Crystal  Space group  Case  Functional  Remark  Result
Ba1 O3 Sn2  C2/c  La_Ba defect  r2SCAN with HSE06 band edges  further charges may be stable  number of singly occupied orbitals in the +1 charge state 0.00; number of singly occupied orbitals in the 0 charge state 1
Al1 Ge1 P1  P3m1  O_P defect, Wyckoff 1c, x = 2/3, y = 1/3, z = 0.41  r2SCAN with HSE06 band edges  -  number of singly occupied orbitals in the 0 charge state 1; number of singly occupied orbitals in the -1 charge state 0.00
Al1 In1 O3  P63/mmc  N_O defect, 4f position, fractional coordinates 1/3, 2/3, 0.09  r2SCAN with HSE06 band edges  -  number of singly occupied orbitals in the +2 charge state 1; number of singly occupied orbitals in the +1 charge state 2; number of singly occupied orbitals in the 0 charge state 1; number of singly occupied orbitals in the -1 charge state 0.00
SrSi6N8  Imm2  Si vacancy, site 4d at 0 0.37 0.49  r2SCAN with HSE06 band edges  -  number of singly occupied orbitals in the -4 charge state 0.00
AlPS4  P-42c  interstitial S  r2SCAN+rVV10 with HSE06 band edges  -  number of singly occupied orbitals in the +1 charge state 1; number of singly occupied orbitals in the 0 charge state 0.00; number of singly occupied orbitals in the -2 charge state 0.00
sulvanite-type Cu3TaS4  P-43m  P_S defect  r2SCAN with HSE06 band edges  further charges may be stable  number of singly occupied orbitals in the 0 charge state 1; number of singly occupied orbitals in the -1 charge state 0.00
double perovskite Ba2ZnMoO6  -  Zn_Ba defect  r2SCAN with HSE06 band edges  -  number of singly occupied orbitals in the +2 charge state 0.00; number of singly occupied orbitals in the +1 charge state 1; number of singly occupied orbitals in the 0 charge state 0.00
N2 O1 Si2  Cmc21  S_N defect  r2SCAN with HSE06 band edges  -  number of singly occupied orbitals in the +1 charge state 0.00; number of singly occupied orbitals in the -1 charge state 0.00; number of singly occupied orbitals in the -2 charge state 1; number of singly occupied orbitals in the -3 charge state 0.00
Ge1 S1 Se1  P21/c  v_S defect  r2SCAN+rVV10 with HSE06 band edges  -  number of singly occupied orbitals in the +2 charge state 0.00; number of singly occupied orbitals in the 0 charge state 0.00; number of singly occupied orbitals in the -1 charge state 1; number of singly occupied orbitals in the -2 charge state 0.00
RbTi2Br9  P2/c  Nb on Ti's site  r2SCAN+rVV10 with HSE06 band edges  -  number of singly occupied orbitals in the +1 charge state 0.00; number of singly occupied orbitals in the 0 charge state 1
Au1 Na2 Sb1  Cmcm  C_Sb defect  r2SCAN+rVV10 with HSE06 band edges  further charges may be stable  number of singly occupied orbitals in the +1 charge state 0.00; number of singly occupied orbitals in the 0 charge state 1
Ga2 S3  Imm2  F_S defect, site at 0 0 0.24, multiplicity 2, Wyckoff letter a  r2SCAN with HSE06 band edges  -  number of singly occupied orbitals in the +1 charge state 0.00; number of singly occupied orbitals in the 0 charge state 1; number of singly occupied orbitals in the -1 charge state 0.00; number of singly occupied orbitals in the -3 charge state 0.00
Ge4 S1 Se3  P-1  N_S defect  r2SCAN+rVV10 with HSE06 band edges  further charges may be stable  number of singly occupied orbitals in the 0 charge state 1; number of singly occupied orbitals in the -1 charge state 0.00
Hf1 O4 Sn1  Cmmm  v_Sn defect  r2SCAN with HSE06 band edges  -  number of singly occupied orbitals in the +4 charge state 0.00; number of singly occupied orbitals in the +3 charge state 1; number of singly occupied orbitals in the +1 charge state 1; number of singly occupied orbitals in the 0 charge state 0.00; number of singly occupied orbitals in the -3 charge state 1
FeAsS  P21/c  Fe vacancy  r2SCAN with HSE06 band edges  further charges may be stable  number of singly occupied orbitals in the +1 charge state 1; number of singly occupied orbitals in the -1 charge state 1
AuOF  R-3  Cl on O's site  r2SCAN with HSE06 band edges  further charges may be stable  number of singly occupied orbitals in the +1 charge state 0.00; number of singly occupied orbitals in the 0 charge state 1